Formula & Symmetry & Case & Theory & Remark & Result \\
\hline
CuGeLa$_{3}$S$_{7}$ & P6$_{3}$ & copper vacancy (V$_{Cu}$), in the growth that favours it most & r²SCAN with HSE06 band edges & - & E$_{form}$ at the VBM (q = +1) 0.72 eV; E$_{form}$ at the VBM (q = -1) 1.24 eV \\
NaCaNi & P-3m1 & - & DFT-r2SCAN & - & reflectance at 450 nm 45 %; reflectance at 550 nm 48 %; reflectance at 633 nm 55 %; reflectance at 650 nm 59 % \\
As$_{4}$Na$_{4}$Sr$_{3}$ & Immm & - & r²SCAN+rVV10 & - & electron effective mass along b 0.23 m₀; electron effective mass along a 0.88 m₀; effective electron mass in the c direction 6.9 m₀ \\
SmBO3 & P-1 & Eu on Sm's site, site 2i at 0.44 0.22 0.81 & DFT-HSE06 & 4f levels left out & (0/-1) CTL above the VBM 4.11 eV; (0/-1) CTL below the CBM 2.86 eV; (-1/-2) CTL above the VBM 6.68 eV; (-1/-2) CTL below the CBM 0.29 eV \\
Ag$_{2}$LaPt & Cmcm & - & DFT-r2SCAN & metallic, and in good metals electrons carry most of the heat & ratio of bulk to shear moduli (K/G) 4.03; longitudinal sound velocity 3.43 km s⁻¹; shear-wave speed c$_{s}$ 1.48 km s⁻¹; mean sound speed 1.67 km s⁻¹; θ$_{Debye}$ 178 K; κ$_{ph}$,min 0.46 W m-1 K-1 \\
MnNbNi$_{9}$V & R3m & - & DFT-r2SCAN & - & niobium 4d occupation number per atom 4.4; E$_{F}$-referenced center of mass of the occupied Nb 4d partial DOS -3.66 eV; vanadium 3d occupation number per atom 3.9; E$_{F}$-referenced center of mass of the occupied V 3d partial DOS -2.70 eV; manganese 3d occupation number per atom 5.6; E$_{F}$-referenced center of mass of the occupied Mn 3d partial DOS -2.96 eV \\
Cu$_{2}$GeSeTe$_{2}$ & Cm & - & DFT-r2SCAN & - & mean density of states in a window of roughly ±0.4 eV centred on E$_{F}$ 0.266 states/eV per atom \\
CHCl3 & Pnma & - & r²SCAN+rVV10 & - & electric field gradient V$_{zz}$ at C -4.08 ×10²¹ V/m²; EFG asymmetry parameter η at the C site 0.02; electric field gradient V$_{zz}$ at H 2.64 ×10²¹ V/m²; EFG asymmetry parameter η at the H site 0.00; H NQCC (absolute value) 0.182 MHz; highest ν$_{NQR}$(H) 0.137 MHz \\
Rb5Ge2H4 & P-1 & - & DFT-r2SCAN & - & crystallographic density D$_{x}$ 2.09 g/cc; energy above the convex hull of competing phases 134 meV/atom; cohesive energy of the solid 2.01 eV atom⁻¹; DOS at E$_{F}$ 0.28 per eV per atom \\
AgZnInSe3 & Cm & interstitial H & DFT-HSE06 & - & (+1/0) CTL above the VBM 0.94 eV; (+1/0) CTL below the CBM 0.01 eV \\
Ca$_{2}$I$_{2}$O$_{2}$Zn & C2/m & - & DFT-PBEsol & - & min. optical phonon freq. at Γ (imag. as negative) 55.14 cm-1; average high-frequency dielectric constant 4.740; lattice thermal conductivity at room temperature, averaged over x, y and z 1.742 W m-1 K-1; κ$_{l}$,avg (300 K, no isotope scattering) 1.752 W m-1 K-1; long-wavelength refractive index n$_{∞}$ averaged over polarisation directions 2.177 \\
C5H4O4N2 & P21 & - & r²SCAN+rVV10 & - & energy above the ground-state hull 588 meV/atom; cohesive energy of the solid 4.75 eV atom⁻¹; crystallographic density D$_{x}$ 1.76 g/cc \\
Au$_{2}$BaIn$_{2}$Sr & P-3m1 & - & DFT-r2SCAN & - & Drude plasma frequency 4.33 eV; Fermi-surface rms average of v$_{F}$ 5.02 ×10⁵ m/s; electrical resistivity times electron MFP 14.9 ×10⁻¹⁶ Ω m²; smallest principal plasma frequency 3.13 eV; maximum plasma frequency 4.82 eV; best-axis ρλ 12.9 ×10⁻¹⁶ Ω m² \\
MgRh4Ge6 & I-42m & - & DFT-r2SCAN & - & unscreened plasma energy of the conduction electrons 2.96 eV; lowest principal unscreened plasma frequency 1.80 eV; energy of the lowest plasmon mode 18.98 eV; percentage of solar radiation absorbed by an opaque slab 52 %; light transmittance τ$_{v}$ of a 10 nm layer 23 %; width of the hyperbolic region 0.00 eV \\
F$_{8}$FeHg$_{2}$Rb & P-1 & - & r²SCAN+U & - & average electron effective mass 0.74 m₀ \\
C$_{3}$HfNTi$_{3}$ & R3m & sodium incorporated on the hafnium sublattice (Na$_{Hf}$), 1 in 4 & DFT-r2SCAN & - & cell parameter a 3.098 Å; c-axis lattice parameter 30.50 Å; mean dopant–neighbour distance over the 6 closest atoms 2.318 Å; ΔV$_{atom}$/V$_{atom}$ -0.263 % \\